DFT results

| crystal | symmetry | system | theory | result |
|---|---|---|---|---|
| tetragonal RuGa₃ | P4₂/mnm, no. 136 | - | r²SCAN | lattice vibrational entropy at 50 K 13.2 J/(mol K); lattice vibrational entropy at 100 K 44.8 J/(mol K); lattice vibrational entropy at 200 K 97.6 J/(mol K); lattice vibrational entropy at 298 K 134.0 J/(mol K); lattice vibrational entropy at 600 K 201.2 J/(mol K); lattice vibrational entropy at 1000 K 251.6 J/(mol K) |
| Sc3CoZn2 | P4/mmm | - | PBEsol+DMFT | Sommerfeld coefficient γ 14.832 mJ/(mol K²) |
| 1T-Nb₂CS₂ | - | [11̄00], [0001] shear strain component = +1.5% | PBEsol+DMFT | Sommerfeld coefficient γ 3.460 mJ/(mol K²) |
| hexagonal Ti₂IrPdGa₂ | P6̄m2, no. 187 | - | r²SCAN | ΔE_hull 48 meV atom⁻¹; E_coh 5.12 eV per atom; DOS(EF) 0.68 per eV per atom; band value of the electronic specific heat coefficient 9.66 mJ/(mol K²); crystallographic density Dx 9.87 g/cm^3; SOC-corrected formation energy -0.736 eV per atom |
| tetragonal Y₅BiTe₄ | I4/mmm, no. 139 | - | r2SCAN+rVV10 | ΔE_hull 24 meV atom⁻¹; E_coh 4.90 eV per atom; DOS(EF) 0.54 per eV per atom; band value of the electronic specific heat coefficient 12.8 mJ/(mol K²); crystallographic density Dx 6.58 g/cm^3; SOC-corrected formation energy -1.459 eV per atom |
| tetragonal Hf₂TiAlN | P4/mmm, no. 123 | - | r²SCAN | ΔE_hull 110 meV atom⁻¹; E_coh 6.11 eV per atom; DOS(EF) 0.29 per eV per atom; band value of the electronic specific heat coefficient 3.40 mJ/(mol K²); crystallographic density Dx 9.32 g/cm^3; SOC-corrected formation energy -0.954 eV per atom |
| tetragonal ScBiV₂O₈ | I4̄m2, no. 119 | - | PBEsol | 298.15 K entropy 258.6 J/(mol K); polarization-averaged long-wavelength refractive index 2.362; ne − no 0.273 |
| rhombohedral V₃Cr₃As₂ | R32, no. 155 | - | r²SCAN | ΔE_hull 130 meV atom⁻¹; E_coh 4.03 eV per atom; DOS(EF) 0.58 per eV per atom; band value of the electronic specific heat coefficient 10.88 mJ/(mol K²); crystallographic density Dx 7.70 g/cm^3 |
| tetragonal HfZr₁₂Al₃ | P4/mmm, no. 123 | - | r²SCAN | ΔE_hull 34 meV atom⁻¹; E_coh 5.54 eV per atom; DOS(EF) 0.97 per eV per atom; band value of the electronic specific heat coefficient 36.5 mJ/(mol K²); crystallographic density Dx 6.51 g/cm^3; SOC-corrected formation energy -0.205 eV per atom |
| orthorhombic RhPt₆Ga | Fmmm, no. 69 | - | r²SCAN | ΔE_hull 45 meV atom⁻¹; E_coh 5.50 eV per atom; DOS(EF) 1.13 per eV per atom; band value of the electronic specific heat coefficient 21.36 mJ/(mol K²); crystallographic density Dx 18.64 g/cm^3; SOC-corrected formation energy -0.197 eV per atom |
| orthorhombic Sr₂PdSn₆ | Amm2, no. 38 | - | r²SCAN | ΔE_hull 45 meV atom⁻¹; E_coh 3.51 eV per atom; DOS(EF) 0.36 per eV per atom; band value of the electronic specific heat coefficient 7.65 mJ/(mol K²); crystallographic density Dx 6.34 g/cm^3; SOC-corrected formation energy -0.485 eV per atom |
| LiC5H3O4N2·H2O | P1 | - | r2SCAN+rVV10 | lattice vibrational entropy at 50 K 18 J/(mol K); lattice vibrational entropy at 100 K 58 J/(mol K); lattice vibrational entropy at 200 K 135 J/(mol K); lattice vibrational entropy at 298 K 203 J/(mol K); lattice vibrational entropy at 600 K 380 J/(mol K); lattice vibrational entropy at 1000 K 553 J/(mol K) |
| orthorhombic La₃MgO | Pmmm, no. 47 | - | r2SCAN+rVV10 | ΔE_hull 96 meV atom⁻¹; E_coh 4.71 eV per atom; DOS(EF) 0.88 per eV per atom; band value of the electronic specific heat coefficient 10.40 mJ/(mol K²); crystallographic density Dx 5.61 g/cm^3 |
| LaPd5P2 | Immm | - | r²SCAN | ΔE_hull 38 meV atom⁻¹; E_coh 4.73 eV per atom; DOS(EF) 0.48 per eV per atom; band value of the electronic specific heat coefficient 9.04 mJ/(mol K²); crystallographic density Dx 8.99 g/cm^3 |
| hexagonal Y₃RuAl₃Si₂ | P6̄2m, no. 189 | - | r²SCAN | ΔE_hull 0.0 meV atom⁻¹; E_coh 5.12 eV per atom; DOS(EF) 0.31 per eV per atom; band value of the electronic specific heat coefficient 6.48 mJ/(mol K²); crystallographic density Dx 4.80 g/cm^3 |
| monoclinic Li₇V₂O₆F₃ | C2/m, no. 12 | - | r2SCAN+U, quasi-harmonic to first order, at constant pressure, with the electrons' part, if any | Cp(300 K) from r2SCAN+U 360 J/(mol K) |
| rhombohedral LaZr₄Se₈ | R3̄m, no. 166 | - | r2SCAN+rVV10 | ΔE_hull 33 meV atom⁻¹; E_coh 5.55 eV per atom; DOS(EF) 0.35 per eV per atom; band value of the electronic specific heat coefficient 10.7 mJ/(mol K²); crystallographic density Dx 5.44 g/cm^3 |
| CaAuZn | Pnma | - | r²SCAN | ΔE_hull 0.0 meV atom⁻¹; E_coh 2.99 eV per atom; DOS(EF) 0.52 per eV per atom; band value of the electronic specific heat coefficient 3.69 mJ/(mol K²); crystallographic density Dx 7.93 g/cm^3; SOC-corrected formation energy -0.677 eV per atom |
| BaFeNiAs2 | I-4m2 | - | r²SCAN | ΔE_hull 0.0 meV atom⁻¹; E_coh 4.14 eV per atom; DOS(EF) 0.60 per eV per atom; band value of the electronic specific heat coefficient 7.10 mJ/(mol K²); crystallographic density Dx 6.48 g/cm^3 |
| monoclinic Ti₃NbC | C2/m, no. 12 | - | r2SCAN, harmonic | edge wavenumber ratio ν_high/ν_low for the first gap in the r2SCAN lattice vibration spectrum (1 in the absence of a gap) 1.04; zero-point energy (ZPE) calculated with r2SCAN 50.6 meV atom⁻¹; harmonic vibrational entropy at 298 K from r2SCAN 123.0 J/(mol K) |
| tetragonal BaPdAs | I4₁md, no. 109 | - | r2SCAN+rVV10 | ΔE_hull 14 meV atom⁻¹; E_coh 4.30 eV per atom; DOS(EF) 0.54 per eV per atom; band value of the electronic specific heat coefficient 3.81 mJ/(mol K²); crystallographic density Dx 6.95 g/cm^3 |
| LuScSbAs | R3m | - | a learned potential, harmonic, at constant volume, without any electrons' part, on a structure that the potential relaxed and DFT didn't | MLIP harmonic CV(298 K) 95.2 J/(mol K) |
| Rb4SiTe4 | P42/nmc | - | r2SCAN+rVV10 | lattice vibrational entropy at 50 K 110.7 J/(mol K); lattice vibrational entropy at 100 K 225.9 J/(mol K); lattice vibrational entropy at 200 K 363.6 J/(mol K); lattice vibrational entropy at 298 K 449.1 J/(mol K); lattice vibrational entropy at 600 K 603.9 J/(mol K); lattice vibrational entropy at 1000 K 717.3 J/(mol K) |
| monoclinic Na₂CrRh₂Se₆ | C2/m, no. 12 | - | r²SCAN | ΔE_hull 58 meV atom⁻¹; E_coh 3.68 eV per atom; DOS(EF) 0.57 per eV per atom; band value of the electronic specific heat coefficient 14.7 mJ/(mol K²); crystallographic density Dx 5.33 g/cm^3 |